Computed values

monoclinic Ca₄Au₅Sn₃ [Cm]; r2SCAN; Au 5d electron count per atom (filled states): 9.8; centroid of the occupied Au 5d PDOS (EF = 0): -4.72 eV; Sn 5s electron count per atom (filled states): 1.6; centroid of the occupied Sn 5s PDOS (EF = 0): -7.61 eV; Sn 5p electron count per atom (filled states): 3.5; centroid of the occupied Sn 5p PDOS (EF = 0): -2.74 eV